With HSE06 + spin-orbit coupling, we obtain for p-type transport in orthorhombic SiP (Cmc21) a Seebeck coefficient at 900 K (doping 1e+18 per cm³) of 685 μV/K, a Seebeck coefficient at 900 K (doping 1e+19 per cm³) of 486 μV/K, a Seebeck coefficient at 900 K (doping 1e+20 per cm³) of 291 μV/K and a Seebeck coefficient at 900 K (doping 1e+21 per cm³) of 110 μV/K.
With r2SCAN + spin-orbit coupling, we obtain for electrons in La3AlS6 (Cmc21) a Seebeck coefficient at 900 K (doping 1e+18 per cm³) of -682 μV/K, a Seebeck coefficient at 900 K (doping 1e+19 per cm³) of -484 μV/K, a Seebeck coefficient at 900 K (doping 1e+20 per cm³) of -287 μV/K and a Seebeck coefficient at 900 K (doping 1e+21 per cm³) of -102 μV/K.
With HSE06 + spin-orbit coupling, we obtain for electrons in InGaAsP (R3m) a Seebeck coefficient at 900 K (doping 1e+18 per cm³) of -324 μV/K, a Seebeck coefficient at 900 K (doping 1e+19 per cm³) of -178 μV/K and a Seebeck coefficient at 900 K (doping 1e+20 per cm³) of -97 μV/K.
Calculations on p-type transport in antiperovskite Er3AlC with r2SCAN + spin-orbit coupling (remark: The undoped crystal's own electrons and holes change the coefficient by 10 μV/K or more up to 10²⁰ per cm³ at 300 K, up to 10²¹ at 600 K and up to 10²¹ at 900 K, and the second set's often at heavier doping and lower temperature too. Those values, of which some even have their sign reversed, hang on the overlap, and on giving electrons and holes the same relaxation time. r2SCAN can close a real gap. In the DFT code and without spin-orbit coupling, HSE06 gives these bands no gap) yield a Seebeck coefficient at 900 K (doping 1e+18 per cm³) of -28 μV/K, a Seebeck coefficient at 900 K (doping 1e+19 per cm³) of -27 μV/K, a Seebeck coefficient at 900 K (doping 1e+20 per cm³) of -15 μV/K and a Seebeck coefficient at 900 K (doping 1e+21 per cm³) of 77 μV/K.
Calculations on holes in BaNb4O11 (P6322) with HSE06 + spin-orbit coupling yield a Seebeck coefficient at 900 K (doping 1e+18 per cm³) of 821 μV/K, a Seebeck coefficient at 900 K (doping 1e+19 per cm³) of 623 μV/K, a Seebeck coefficient at 900 K (doping 1e+20 per cm³) of 425 μV/K and a Seebeck coefficient at 900 K (doping 1e+21 per cm³) of 227 μV/K.
Calculations on p-type transport in CuPt-ordered InGaP2 with r2SCAN + spin-orbit coupling yield a Seebeck coefficient at 900 K (doping 1e+18 per cm³) of 652 μV/K, a Seebeck coefficient at 900 K (doping 1e+19 per cm³) of 460 μV/K, a Seebeck coefficient at 900 K (doping 1e+20 per cm³) of 269 μV/K and a Seebeck coefficient at 900 K (doping 1e+21 per cm³) of 116 μV/K.
With r2SCAN + spin-orbit coupling, we obtain for n-type conduction in monoclinic PbTi2O6 (C2/m) a Seebeck coefficient at 900 K (doping 1e+18 per cm³) of -639 μV/K, a Seebeck coefficient at 900 K (doping 1e+19 per cm³) of -443 μV/K, a Seebeck coefficient at 900 K (doping 1e+20 per cm³) of -255 μV/K and a Seebeck coefficient at 900 K (doping 1e+21 per cm³) of -102 μV/K.
With r2SCAN + spin-orbit coupling, we obtain for n-type conduction in CuAu-ordered CuAlSe2 a Seebeck coefficient at 900 K (doping 1e+18 per cm³) of -462 μV/K, a Seebeck coefficient at 900 K (doping 1e+19 per cm³) of -270 μV/K and a Seebeck coefficient at 900 K (doping 1e+20 per cm³) of -127 μV/K.
With r2SCAN + spin-orbit coupling, we obtain for n-type conduction in monoclinic Ga3AsTeSe2 (Cm) (remark: The undoped crystal's own electrons and holes change the coefficient by 10 μV/K or more up to 10¹⁸ per cm³ at 600 K and up to 10¹⁸ at 900 K, and the second set's often at heavier doping and lower temperature too. Those values hang on the gap, and on giving electrons and holes the same relaxation time. r2SCAN usually makes a gap too narrow. HSE06 gives these bands a gap of 0.85 eV) a Seebeck coefficient at 900 K (doping 1e+18 per cm³) of -206 μV/K, a Seebeck coefficient at 900 K (doping 1e+19 per cm³) of -209 μV/K and a Seebeck coefficient at 900 K (doping 1e+20 per cm³) of -116 μV/K.
With r2SCAN + spin-orbit coupling, we obtain for p-type transport in tetragonal InAlSe2 (I4/mcm) (remark: The undoped crystal's own electrons and holes change the coefficient by 10 μV/K or more up to 10²¹ per cm³ at 300 K, up to 10²¹ at 600 K and up to 10²¹ at 900 K, and the second set's often at heavier doping and lower temperature too. Those values, of which some even have their sign reversed, hang on the overlap, and on giving electrons and holes the same relaxation time. r2SCAN can close a real gap. HSE06 gives these bands no gap) a Seebeck coefficient at 900 K (doping 1e+18 per cm³) of 1 μV/K, a Seebeck coefficient at 900 K (doping 1e+19 per cm³) of 2 μV/K, a Seebeck coefficient at 900 K (doping 1e+20 per cm³) of 14 μV/K and a Seebeck coefficient at 900 K (doping 1e+21 per cm³) of 62 μV/K.
Calculations on holes in BiPd2O4 (P-1) with HSE06 + spin-orbit coupling yield a Seebeck coefficient at 900 K (doping 1e+18 per cm³) of 142 μV/K, a Seebeck coefficient at 900 K (doping 1e+19 per cm³) of 191 μV/K, a Seebeck coefficient at 900 K (doping 1e+20 per cm³) of 315 μV/K and a Seebeck coefficient at 900 K (doping 1e+21 per cm³) of 147 μV/K.
With r2SCAN + spin-orbit coupling, we obtain for p-type transport in monoclinic Hg2SO4 (P2/c) a Seebeck coefficient at 900 K (doping 1e+18 per cm³) of 586 μV/K, a Seebeck coefficient at 900 K (doping 1e+19 per cm³) of 389 μV/K, a Seebeck coefficient at 900 K (doping 1e+20 per cm³) of 202 μV/K and a Seebeck coefficient at 900 K (doping 1e+21 per cm³) of 71 μV/K.
Calculations on p-type transport in monoclinic CaZrSi2O7 (C2) with HSE06 + spin-orbit coupling yield a Seebeck coefficient at 900 K (doping 1e+18 per cm³) of 833 μV/K, a Seebeck coefficient at 900 K (doping 1e+19 per cm³) of 635 μV/K, a Seebeck coefficient at 900 K (doping 1e+20 per cm³) of 437 μV/K and a Seebeck coefficient at 900 K (doping 1e+21 per cm³) of 240 μV/K.
With r2SCAN + spin-orbit coupling, we obtain for p-type transport in trigonal Sn2TeS6 (P-31m) (remark: The undoped crystal's own electrons and holes change the coefficient by 10 μV/K or more up to 10¹⁸ per cm³ at 900 K, and the second set's often at heavier doping and lower temperature too. Those values hang on the gap, and on giving electrons and holes the same relaxation time. r2SCAN usually makes a gap too narrow. HSE06 gives these bands a gap of 1.36 eV) a Seebeck coefficient at 900 K (doping 1e+18 per cm³) of 310 μV/K, a Seebeck coefficient at 900 K (doping 1e+19 per cm³) of 480 μV/K, a Seebeck coefficient at 900 K (doping 1e+20 per cm³) of 293 μV/K and a Seebeck coefficient at 900 K (doping 1e+21 per cm³) of 122 μV/K.
With HSE06 + spin-orbit coupling, we obtain for holes in ThNF (R-3m) a Seebeck coefficient at 900 K (doping 1e+18 per cm³) of 731 μV/K, a Seebeck coefficient at 900 K (doping 1e+19 per cm³) of 532 μV/K, a Seebeck coefficient at 900 K (doping 1e+20 per cm³) of 334 μV/K and a Seebeck coefficient at 900 K (doping 1e+21 per cm³) of 138 μV/K.
Calculations on n-type conduction in rock-salt AgBr with HSE06 + spin-orbit coupling yield a Seebeck coefficient at 900 K (doping 1e+18 per cm³) of -440 μV/K, a Seebeck coefficient at 900 K (doping 1e+19 per cm³) of -248 μV/K and a Seebeck coefficient at 900 K (doping 1e+20 per cm³) of -90 μV/K.
Calculations on n-type conduction in hexagonal La3AgSnS7 (P63) with HSE06 + spin-orbit coupling yield a Seebeck coefficient at 900 K (doping 1e+18 per cm³) of -707 μV/K, a Seebeck coefficient at 900 K (doping 1e+19 per cm³) of -509 μV/K, a Seebeck coefficient at 900 K (doping 1e+20 per cm³) of -313 μV/K and a Seebeck coefficient at 900 K (doping 1e+21 per cm³) of -128 μV/K.
With r2SCAN + spin-orbit coupling, we obtain for n-type conduction in monoclinic CuSn2As3 (Cc) (remark: The undoped crystal's own electrons and holes change the coefficient by 10 μV/K or more up to 10¹⁹ per cm³ at 300 K, up to 10²⁰ at 600 K and up to 10²⁰ at 900 K, and the second set's often at heavier doping and lower temperature too. Those values hang on the overlap, and on giving electrons and holes the same relaxation time. r2SCAN can close a real gap) a Seebeck coefficient at 900 K (doping 1e+18 per cm³) of -67 μV/K, a Seebeck coefficient at 900 K (doping 1e+19 per cm³) of -77 μV/K, a Seebeck coefficient at 900 K (doping 1e+20 per cm³) of -131 μV/K and a Seebeck coefficient at 900 K (doping 1e+21 per cm³) of -73 μV/K.
With HSE06 + spin-orbit coupling, we obtain for n-type conduction in β-NaVO3 (Pnma) (remark: The electrons are so heavy that they may hop rather than move in bands, which the calculation assumes) a Seebeck coefficient at 900 K (doping 1e+18 per cm³) of -871 μV/K, a Seebeck coefficient at 900 K (doping 1e+19 per cm³) of -673 μV/K, a Seebeck coefficient at 900 K (doping 1e+20 per cm³) of -475 μV/K and a Seebeck coefficient at 900 K (doping 1e+21 per cm³) of -275 μV/K.
Calculations on holes in Li3B7O12 (P-1) with HSE06 + spin-orbit coupling (remark: The holes are so heavy that they may hop rather than move in bands, which the calculation assumes) yield a Seebeck coefficient at 900 K (doping 1e+18 per cm³) of 779 μV/K, a Seebeck coefficient at 900 K (doping 1e+19 per cm³) of 580 μV/K, a Seebeck coefficient at 900 K (doping 1e+20 per cm³) of 382 μV/K and a Seebeck coefficient at 900 K (doping 1e+21 per cm³) of 182 μV/K.
Calculations on n-type conduction in tetragonal Y3Si6N11 (P4bm) with HSE06 + spin-orbit coupling yield a Seebeck coefficient at 900 K (doping 1e+18 per cm³) of -754 μV/K, a Seebeck coefficient at 900 K (doping 1e+19 per cm³) of -556 μV/K, a Seebeck coefficient at 900 K (doping 1e+20 per cm³) of -357 μV/K and a Seebeck coefficient at 900 K (doping 1e+21 per cm³) of -157 μV/K.
Calculations on p-type transport in orthorhombic Hg3Te2S (Cmc21) with r2SCAN + spin-orbit coupling (remark: The undoped crystal's own electrons and holes change the coefficient by 10 μV/K or more up to 10¹⁹ per cm³ at 300 K, up to 10²⁰ at 600 K and up to 10²⁰ at 900 K, and the second set's often at heavier doping and lower temperature too. Those values, of which some even have their sign reversed, hang on the gap, and on giving electrons and holes the same relaxation time. r2SCAN usually makes a gap too narrow) yield a Seebeck coefficient at 900 K (doping 1e+18 per cm³) of -70 μV/K, a Seebeck coefficient at 900 K (doping 1e+19 per cm³) of -45 μV/K, a Seebeck coefficient at 900 K (doping 1e+20 per cm³) of 150 μV/K and a Seebeck coefficient at 900 K (doping 1e+21 per cm³) of 96 μV/K.
With HSE06 + spin-orbit coupling, we obtain for electrons in GaSe2 (P1) a Seebeck coefficient at 900 K (doping 1e+18 per cm³) of -652 μV/K, a Seebeck coefficient at 900 K (doping 1e+19 per cm³) of -456 μV/K, a Seebeck coefficient at 900 K (doping 1e+20 per cm³) of -268 μV/K and a Seebeck coefficient at 900 K (doping 1e+21 per cm³) of -118 μV/K.
With HSE06 + spin-orbit coupling, we obtain for p-type transport in orthorhombic MgMoO4 (Cmcm) a Seebeck coefficient at 900 K (doping 1e+18 per cm³) of 732 μV/K, a Seebeck coefficient at 900 K (doping 1e+19 per cm³) of 534 μV/K, a Seebeck coefficient at 900 K (doping 1e+20 per cm³) of 338 μV/K and a Seebeck coefficient at 900 K (doping 1e+21 per cm³) of 161 μV/K.